At the DFT-LDA level, Ba3ZnO4 (space group R-3c, No. 167) shows a volume of the conventional unit cell (hexagonal axes, Z = 6) of 839.6 Å³ and a volume per atom of 17.49 Å³. According to PET-OMat-S (machine-learned potential), CdSbP (space group R3m, No. 160) has a volume of the conventional unit cell (hexagonal axes, Z = 3) of 221.0 Å³. According to DFT (PBE), CoNiO2 (space group R-3m, No. 166) has a volume of the conventional unit cell (hexagonal axes, Z = 3) of 111.2 Å³ and a volume per atom of 9.268 Å³. At the r²SCAN+rVV10 level, Pd5Te7 (space group C2/m, No. 12) shows a volume of the conventional unit cell of 572.2 Å³ and a number of atoms in the cell of 24.